r2SCAN+rVV10 predicts that Ag₄BaS₃ in P4/mmm has a magnetic moment of 0.00 μB per atom. r2SCAN meta-GGA predicts that K₈Sb in I4/mmm has a magnetic moment of 0.00 μB per atom. r2SCAN+rVV10 gives 8H hexagonal perovskite LiBa₄Nb₃O₁₂ a magnetic moment of 0.00 μB per atom. r2SCAN+U gives RbVF4 in Cmcm a magnetic moment of 0.00 μB per atom. DFT (PBEsol) gives ZrBeP in P4/nmm a magnetic moment of 0.00 μB per atom. r2SCAN meta-GGA predicts that Nb₄CoGe in I422 has a magnetic moment of 0.00 μB per atom. r2SCAN+rVV10 gives PbTiO3 in R-3c a magnetic moment of 0.00 μB per atom. r2SCAN+D4 gives IrTeBr in Pmmn a magnetic moment of 0.00 μB per atom. r2SCAN meta-GGA gives Rb₃WO₄F in P6₃mc a magnetic moment of 0.00 μB per atom. r2SCAN+rVV10 predicts that carbon tetrabromide in I-42m has a magnetic moment of 0.00 μB per atom. r2SCAN meta-GGA predicts that Cs₂CuHS₂ in P2₁/m has a magnetic moment of 0.00 μB per atom. rev-vdW-DF2 predicts that silver tungsten sulfide in I-42m has a magnetic moment of 0.00 μB per atom. r2SCANh predicts that TiSi2O6 in P43212 has a magnetic moment of 0.00 μB per atom. r2SCAN meta-GGA gives AlCrVO₇ in P1 a magnetic moment of 0.00 μB per atom. rev-vdW-DF2 gives ilmenite-type cadmium metagermanate a magnetic moment of 0.00 μB per atom. r2SCAN+rVV10 predicts that Tl2AlTeI3 in P21/c has a magnetic moment of 0.00 μB per atom.